LiNO3 in R-3c by r2SCAN+rVV10 -> magnetic moment 0.00 μB/formula unit
FeNb₂O₆ in P4₂/mnm by HSE12 (remark: other calculations of this phase find no net moment) -> magnetic moment 4.00 μB/formula unit
Be2CrF6 in P-1 by r²SCAN -> magnetic moment 0.00 μB/formula unit
MoO(OH) in Cmc2₁ by r2SCAN+U -> magnetic moment 0.00 μB/formula unit
C₈H₉F₈N₄NiP in C2/c by r2SCAN+rVV10 -> magnetic moment 0.00 μB/formula unit
Hf₂SnB in P6₃/mmc by r²SCAN -> magnetic moment 0.00 μB/formula unit
Ni₂MoS₅ in Pm by r2SCAN+rVV10 -> magnetic moment 0.00 μB/formula unit
Y2GaH2 in P-3m1 by r²SCAN -> magnetic moment 0.00 μB/formula unit
Y₂AgHg₃ in Pmm2 by r2SCAN+rVV10 -> magnetic moment 0.00 μB/formula unit
CuNi₂SeO₆ in P1 by r2SCAN+U -> magnetic moment 0.00 μB/formula unit
Mg2Ir6B in Fm-3m by GGA-PBE -> magnetic moment 0.00 μB/formula unit
NiAsO4 in I41md by SCAN0 -> magnetic moment 1.00 μB/formula unit
Y₂SbS₃ in P-3m1 by r2SCAN+rVV10 -> magnetic moment 0.00 μB/formula unit
Sc₃TcAl₃Ge₂ in P-62m by r²SCAN -> magnetic moment 0.00 μB/formula unit
Mg₂Al in P-62m by r²SCAN -> magnetic moment 0.00 μB/formula unit
cubic NiP2 in Pa-3 by GGA-PBEsol -> magnetic moment 0.00 μB/formula unit